First-principles data

Compound; Symmetry; Functional; Result
Hf3Ni2Si4; C2/m; HISS+SOC; density of states within about 0.2 eV of the Fermi energy 0.225 states/eV per atom
Nb3PoAt7; P3m1; r2SCAN+rVV10; "avg. Bader vol. (Nb) 17.0 Å^3; avg. Bader vol. (Po) 36.8 Å^3; avg. Bader vol. (At) 42.3 Å^3"